Calculated properties

According to r²SCAN, coesite (silica) (SiO2) has an isochoric molar heat capacity at 50 K of 4.8 J/(mol K), an isochoric molar heat capacity at 100 K of 15.0 J/(mol K), an isochoric molar heat capacity at 200 K of 32.4 J/(mol K), an isochoric molar heat capacity at 298 K of 44.1 J/(mol K), an isochoric molar heat capacity at 600 K of 62.1 J/(mol K) and an isochoric molar heat capacity at 1000 K of 69.6 J/(mol K). Experiment gives it a heat capacity of 43.51 J/(mol K) (coesite, 298 K).
According to r²SCAN, BaLa₂Sc₂O₇ (P4₂/mnm) has an isochoric molar heat capacity at 50 K of 47 J/(mol K), an isochoric molar heat capacity at 100 K of 119 J/(mol K), an isochoric molar heat capacity at 200 K of 209 J/(mol K), an isochoric molar heat capacity at 298 K of 248 J/(mol K), an isochoric molar heat capacity at 600 K of 284 J/(mol K) and an isochoric molar heat capacity at 1000 K of 294 J/(mol K).
According to r²SCAN+U, h-lithium manganese borate (LiMnBO3) has an isochoric molar heat capacity at 50 K of 11.4 J/(mol K), an isochoric molar heat capacity at 100 K of 36.0 J/(mol K), an isochoric molar heat capacity at 200 K of 75.0 J/(mol K), an isochoric molar heat capacity at 298 K of 98.4 J/(mol K), an isochoric molar heat capacity at 600 K of 129.0 J/(mol K) and an isochoric molar heat capacity at 1000 K of 141.0 J/(mol K).
At the r²SCAN+rVV10 level, NiAs-type magnesium telluride (MgTe) shows an isochoric molar heat capacity at 50 K of 18.6 J/(mol K), an isochoric molar heat capacity at 100 K of 35.4 J/(mol K), an isochoric molar heat capacity at 200 K of 45.4 J/(mol K), an isochoric molar heat capacity at 298 K of 47.8 J/(mol K), an isochoric molar heat capacity at 600 K of 49.4 J/(mol K) and an isochoric molar heat capacity at 1000 K of 49.6 J/(mol K).
At the r²SCAN level, corundum (aluminum oxide) (Al2O3) shows an isochoric molar heat capacity at 50 K of 1.5 J/(mol K), an isochoric molar heat capacity at 100 K of 13.0 J/(mol K), an isochoric molar heat capacity at 200 K of 51.0 J/(mol K), an isochoric molar heat capacity at 298 K of 78.5 J/(mol K), an isochoric molar heat capacity at 600 K of 109.5 J/(mol K) and an isochoric molar heat capacity at 1000 K of 119.0 J/(mol K). Measurements on it find a heat capacity of 78.99 J/(mol K) (α (corundum), 298 K).
According to r²SCAN, BaAu (Pnma) has an isochoric molar heat capacity at 50 K of 38.0 J/(mol K), an isochoric molar heat capacity at 100 K of 46.4 J/(mol K), an isochoric molar heat capacity at 200 K of 49.0 J/(mol K), an isochoric molar heat capacity at 298 K of 49.4 J/(mol K), an isochoric molar heat capacity at 600 K of 49.8 J/(mol K) and an isochoric molar heat capacity at 1000 K of 49.8 J/(mol K).
At the r²SCAN level, potassium dibromotetranitroplatinate(IV) (K2Pt(NO2)4Br2) (P2₁/c) shows an isochoric molar heat capacity at 50 K of 105 J/(mol K), an isochoric molar heat capacity at 100 K of 194 J/(mol K), an isochoric molar heat capacity at 200 K of 269 J/(mol K), an isochoric molar heat capacity at 298 K of 304 J/(mol K), an isochoric molar heat capacity at 600 K of 366 J/(mol K) and an isochoric molar heat capacity at 1000 K of 398 J/(mol K).
According to r²SCAN, TlSbF₄ (P2₁/c) has an isochoric molar heat capacity at 50 K of 56.4 J/(mol K), an isochoric molar heat capacity at 100 K of 89.4 J/(mol K), an isochoric molar heat capacity at 200 K of 122.4 J/(mol K), an isochoric molar heat capacity at 298 K of 135.0 J/(mol K), an isochoric molar heat capacity at 600 K of 145.8 J/(mol K) and an isochoric molar heat capacity at 1000 K of 148.2 J/(mol K).
At the r²SCAN level, Na₃Ca₂BiO₆ (Fddd) shows an isochoric molar heat capacity at 50 K of 32 J/(mol K), an isochoric molar heat capacity at 100 K of 108 J/(mol K), an isochoric molar heat capacity at 200 K of 209 J/(mol K), an isochoric molar heat capacity at 298 K of 251 J/(mol K), an isochoric molar heat capacity at 600 K of 286 J/(mol K) and an isochoric molar heat capacity at 1000 K of 294 J/(mol K).
At the r²SCAN level, La₄FeOS₆ (Cm) shows an isochoric molar heat capacity at 50 K of 84 J/(mol K), an isochoric molar heat capacity at 100 K of 175 J/(mol K), an isochoric molar heat capacity at 200 K of 252 J/(mol K), an isochoric molar heat capacity at 298 K of 276 J/(mol K), an isochoric molar heat capacity at 600 K of 293 J/(mol K) and an isochoric molar heat capacity at 1000 K of 298 J/(mol K).
At the r²SCAN+U level, MnTi₂SbO₈ (Cmmm) shows an isochoric molar heat capacity at 50 K of 19 J/(mol K), an isochoric molar heat capacity at 100 K of 73 J/(mol K), an isochoric molar heat capacity at 200 K of 167 J/(mol K), an isochoric molar heat capacity at 298 K of 220 J/(mol K), an isochoric molar heat capacity at 600 K of 274 J/(mol K) and an isochoric molar heat capacity at 1000 K of 289 J/(mol K).
At the r²SCAN level, CaYbH₂Cl₂ (P4mm) shows an isochoric molar heat capacity at 50 K of 32.4 J/(mol K), an isochoric molar heat capacity at 100 K of 68.4 J/(mol K), an isochoric molar heat capacity at 200 K of 92.4 J/(mol K), an isochoric molar heat capacity at 298 K of 105.6 J/(mol K), an isochoric molar heat capacity at 600 K of 131.4 J/(mol K) and an isochoric molar heat capacity at 1000 K of 142.2 J/(mol K).
According to r²SCAN+U, SrMn(BO₃)₂ (R3̄) has an isochoric molar heat capacity at 50 K of 20 J/(mol K), an isochoric molar heat capacity at 100 K of 57 J/(mol K), an isochoric molar heat capacity at 200 K of 118 J/(mol K), an isochoric molar heat capacity at 298 K of 156 J/(mol K), an isochoric molar heat capacity at 600 K of 211 J/(mol K) and an isochoric molar heat capacity at 1000 K of 233 J/(mol K).
According to r²SCAN+rVV10, Cs5TlCl6 (C2/m) has an isochoric molar heat capacity at 50 K of 194 J/(mol K), an isochoric molar heat capacity at 100 K of 263 J/(mol K), an isochoric molar heat capacity at 200 K of 289 J/(mol K), an isochoric molar heat capacity at 298 K of 295 J/(mol K), an isochoric molar heat capacity at 600 K of 298 J/(mol K) and an isochoric molar heat capacity at 1000 K of 299 J/(mol K).
According to r²SCAN, alpha-Cu2P2O7 (C2/c) has an isochoric molar heat capacity at 50 K of 31 J/(mol K), an isochoric molar heat capacity at 100 K of 76 J/(mol K), an isochoric molar heat capacity at 200 K of 141 J/(mol K), an isochoric molar heat capacity at 298 K of 180 J/(mol K), an isochoric molar heat capacity at 600 K of 238 J/(mol K) and an isochoric molar heat capacity at 1000 K of 258 J/(mol K).
According to r²SCAN+rVV10, AgInSnSe₄ (I4̄) has an isochoric molar heat capacity at 50 K of 77.0 J/(mol K), an isochoric molar heat capacity at 100 K of 128.1 J/(mol K), an isochoric molar heat capacity at 200 K of 159.6 J/(mol K), an isochoric molar heat capacity at 298 K of 167.3 J/(mol K), an isochoric molar heat capacity at 600 K of 172.9 J/(mol K) and an isochoric molar heat capacity at 1000 K of 173.6 J/(mol K).
According to r²SCAN, Y₂ScAlO₆ (P2₁/c) has an isochoric molar heat capacity at 50 K of 18 J/(mol K), an isochoric molar heat capacity at 100 K of 64 J/(mol K), an isochoric molar heat capacity at 200 K of 144 J/(mol K), an isochoric molar heat capacity at 298 K of 188 J/(mol K), an isochoric molar heat capacity at 600 K of 231 J/(mol K) and an isochoric molar heat capacity at 1000 K of 242 J/(mol K).
According to r²SCAN+rVV10, SrLaAgTe₂Se (Cmcm) has an isochoric molar heat capacity at 50 K of 80.4 J/(mol K), an isochoric molar heat capacity at 100 K of 124.8 J/(mol K), an isochoric molar heat capacity at 200 K of 142.8 J/(mol K), an isochoric molar heat capacity at 298 K of 146.4 J/(mol K), an isochoric molar heat capacity at 600 K of 148.8 J/(mol K) and an isochoric molar heat capacity at 1000 K of 149.4 J/(mol K).
At the r²SCAN+rVV10 level, ScAlSe3 (Pnma) shows an isochoric molar heat capacity at 50 K of 35.0 J/(mol K), an isochoric molar heat capacity at 100 K of 72.5 J/(mol K), an isochoric molar heat capacity at 200 K of 104.0 J/(mol K), an isochoric molar heat capacity at 298 K of 114.5 J/(mol K), an isochoric molar heat capacity at 600 K of 122.0 J/(mol K) and an isochoric molar heat capacity at 1000 K of 123.5 J/(mol K).
According to r²SCAN+U, BaFe(SeO₄)₂ (P1̄) has an isochoric molar heat capacity at 50 K of 54 J/(mol K), an isochoric molar heat capacity at 100 K of 115 J/(mol K), an isochoric molar heat capacity at 200 K of 185 J/(mol K), an isochoric molar heat capacity at 298 K of 223 J/(mol K), an isochoric molar heat capacity at 600 K of 272 J/(mol K) and an isochoric molar heat capacity at 1000 K of 289 J/(mol K).
According to r²SCAN+U, nickel trifluoride (NiF3) (R3̄) has an isochoric molar heat capacity at 50 K of 9.6 J/(mol K), an isochoric molar heat capacity at 100 K of 31.6 J/(mol K), an isochoric molar heat capacity at 200 K of 63.2 J/(mol K), an isochoric molar heat capacity at 298 K of 78.8 J/(mol K), an isochoric molar heat capacity at 600 K of 93.6 J/(mol K) and an isochoric molar heat capacity at 1000 K of 97.6 J/(mol K).
According to r²SCAN, MgZnPdF₆ (P3̄1c) has an isochoric molar heat capacity at 50 K of 30.6 J/(mol K), an isochoric molar heat capacity at 100 K of 87.3 J/(mol K), an isochoric molar heat capacity at 200 K of 160.2 J/(mol K), an isochoric molar heat capacity at 298 K of 190.8 J/(mol K), an isochoric molar heat capacity at 600 K of 215.1 J/(mol K) and an isochoric molar heat capacity at 1000 K of 221.4 J/(mol K).
At the r²SCAN+rVV10 level, scandium iodate (Sc(IO3)3) (R3̄) shows an isochoric molar heat capacity at 50 K of 53 J/(mol K), an isochoric molar heat capacity at 100 K of 120 J/(mol K), an isochoric molar heat capacity at 200 K of 202 J/(mol K), an isochoric molar heat capacity at 298 K of 247 J/(mol K), an isochoric molar heat capacity at 600 K of 298 J/(mol K) and an isochoric molar heat capacity at 1000 K of 315 J/(mol K).
According to r²SCAN, sodalite-type Li₄Be₃(PO₄)₃Br has an isochoric molar heat capacity at 50 K of 39 J/(mol K), an isochoric molar heat capacity at 100 K of 113 J/(mol K), an isochoric molar heat capacity at 200 K of 253 J/(mol K), an isochoric molar heat capacity at 298 K of 350 J/(mol K), an isochoric molar heat capacity at 600 K of 488 J/(mol K) and an isochoric molar heat capacity at 1000 K of 538 J/(mol K).
According to r²SCAN, tellurium dioxide (TeO2) (Fdd2) has an isochoric molar heat capacity at 50 K of 13.5 J/(mol K), an isochoric molar heat capacity at 100 K of 28.8 J/(mol K), an isochoric molar heat capacity at 200 K of 48.0 J/(mol K), an isochoric molar heat capacity at 298 K of 58.5 J/(mol K), an isochoric molar heat capacity at 600 K of 69.6 J/(mol K) and an isochoric molar heat capacity at 1000 K of 72.9 J/(mol K). Experimentally, TeO2 (P41212) has a heat capacity of 66.5 J/(mol K) (298 K).
At the r²SCAN+rVV10 level, As₂SO₆ (P2₁2₁2) shows an isochoric molar heat capacity at 50 K of 36.0 J/(mol K), an isochoric molar heat capacity at 100 K of 72.0 J/(mol K), an isochoric molar heat capacity at 200 K of 122.4 J/(mol K), an isochoric molar heat capacity at 298 K of 153.9 J/(mol K), an isochoric molar heat capacity at 600 K of 197.1 J/(mol K) and an isochoric molar heat capacity at 1000 K of 213.3 J/(mol K).
At the r²SCAN level, Gd2Ru2O7 (Fd-3m) shows an isochoric molar heat capacity at 50 K of 34 J/(mol K), an isochoric molar heat capacity at 100 K of 87 J/(mol K), an isochoric molar heat capacity at 200 K of 170 J/(mol K), an isochoric molar heat capacity at 298 K of 214 J/(mol K), an isochoric molar heat capacity at 600 K of 256 J/(mol K) and an isochoric molar heat capacity at 1000 K of 267 J/(mol K).
According to r²SCAN+U, CuMgCoF₆ (C2/c) has an isochoric molar heat capacity at 50 K of 26.1 J/(mol K), an isochoric molar heat capacity at 100 K of 81.9 J/(mol K), an isochoric molar heat capacity at 200 K of 157.5 J/(mol K), an isochoric molar heat capacity at 298 K of 188.1 J/(mol K), an isochoric molar heat capacity at 600 K of 214.2 J/(mol K) and an isochoric molar heat capacity at 1000 K of 220.5 J/(mol K).
According to r²SCAN, SrYAgSe₂S (Cmcm) has an isochoric molar heat capacity at 50 K of 61.2 J/(mol K), an isochoric molar heat capacity at 100 K of 109.2 J/(mol K), an isochoric molar heat capacity at 200 K of 136.8 J/(mol K), an isochoric molar heat capacity at 298 K of 143.4 J/(mol K), an isochoric molar heat capacity at 600 K of 148.2 J/(mol K) and an isochoric molar heat capacity at 1000 K of 148.8 J/(mol K).
At the r²SCAN level, BaPH (R3m) shows an isochoric molar heat capacity at 50 K of 22.8 J/(mol K), an isochoric molar heat capacity at 100 K of 39.3 J/(mol K), an isochoric molar heat capacity at 200 K of 52.8 J/(mol K), an isochoric molar heat capacity at 298 K of 58.8 J/(mol K), an isochoric molar heat capacity at 600 K of 65.4 J/(mol K) and an isochoric molar heat capacity at 1000 K of 69.6 J/(mol K).
According to r²SCAN, Cu₂CdGeSeS₃ (Cm) has an isochoric molar heat capacity at 50 K of 62.4 J/(mol K), an isochoric molar heat capacity at 100 K of 117.6 J/(mol K), an isochoric molar heat capacity at 200 K of 168.0 J/(mol K), an isochoric molar heat capacity at 298 K of 184.0 J/(mol K), an isochoric molar heat capacity at 600 K of 195.2 J/(mol K) and an isochoric molar heat capacity at 1000 K of 198.4 J/(mol K).
According to r²SCAN, ScCoB₄ (Pbam) has an isochoric molar heat capacity at 50 K of 3.6 J/(mol K), an isochoric molar heat capacity at 100 K of 24.0 J/(mol K), an isochoric molar heat capacity at 200 K of 65.4 J/(mol K), an isochoric molar heat capacity at 298 K of 93.6 J/(mol K), an isochoric molar heat capacity at 600 K of 130.2 J/(mol K) and an isochoric molar heat capacity at 1000 K of 141.6 J/(mol K).